Calculated properties

[SevenNet-0 (machine-learned potential)] Al₂Co₃Si in P4/mmm: cell volume V (Z = 1) = 67.59 Å³, volume per atom = 11.27 Å³
[SCAN+rVV10] ZnCr in P4/nmm: cell volume V = 49.56 Å³, number of atoms in the cell = 4
[SevenNet-0 (machine-learned potential)] Ni₃Co₂Si₁₀ in I4/mmm: cell volume V = 394.5 Å³, number of atoms in the cell = 30, volume per atom = 13.15 Å³
[PET-OMAD-S (machine-learned potential)] RuVN in P4/nmm: cell volume V = 61.25 Å³, number of formula units Z = 2
[SevenNet-0 (machine-learned potential)] La₅BaTe₈ in I4̄: cell volume V = 944.7 Å³, number of formula units Z = 2
[MACE-MPA-0 (machine-learned potential)] CdPb2HgS3Se in Pm: cell volume V (8 atoms) = 250.8 Å³, volume per atom = 31.35 Å³
[r2SCAN] FeTaB₃ in Cmcm: cell volume V (Z = 4) = 175.0 Å³
[r2SCAN] Mg3Ag3Ga8 in Immm: cell volume V (28 atoms) = 499.0 Å³, volume per atom = 17.82 Å³